{"compound": "PtPd2Ga", "space_group": "P4/mmm", "method": "PET-MAD-S 1.6 (machine-learned potential)", "cell volume V (4 atoms) [Å³]": 58.95}
{"compound": "monoclinic OF", "space_group": "No. 15", "method": "r²SCAN+rVV10", "cell volume V [Å³]": 208.2, "number of atoms in the cell": 16}
{"compound": "orthorhombic Nb2TaP3", "space_group": "No. 71", "method": "MACE-MPA-0 (machine-learned potential)", "cell volume V [Å³]": 181.5, "number of formula units Z": 2}
{"compound": "hexagonal BiNaK2", "space_group": "No. 194", "method": "r²SCAN+rVV10", "cell volume V (8 atoms) [Å³]": 309.8}
{"compound": "cubic GeSi7", "space_group": "No. 215", "method": "DFT-r2SCAN", "cell volume V (8 atoms) [Å³]": 163.2}
{"compound": "trigonal Al3NiRu2", "space_group": "No. 164", "method": "SevenNet-0 (machine-learned potential)", "cell volume V (Z = 1) [Å³]": 79.14}
{"compound": "rhombohedral InAg2TlBr6", "space_group": "No. 146", "method": "r²SCAN+rVV10", "cell volume V (hexagonal axes, 30 atoms) [Å³]": 890.7}
{"compound": "orthorhombic SnCsH", "space_group": "No. 40", "method": "BLYP", "cell volume V [Å³]": 458.0, "number of atoms in the cell": 12}
{"compound": "tetragonal Li2Ca3Sr", "space_group": "No. 99", "method": "OFR2", "cell volume V [Å³]": 218.2, "number of formula units Z": 1}
{"compound": "tetragonal AlGaNP", "space_group": "No. 115", "method": "DFT-PBEsol", "cell volume V (8 atoms) [Å³]": 120.6}
{"compound": "tetragonal Ga3MgBa", "space_group": "No. 119", "method": "TM", "remark": "doubtful: the cell isn't fully relaxed", "cell volume V (Z = 2) [Å³]": 227.6, "volume per atom [Å³]": 22.76}
{"compound": "hexagonal Ir5CaSi3", "space_group": "No. 176", "method": "DFT-r2SCAN", "cell volume V [Å³]": 815.4, "number of formula units Z": 6}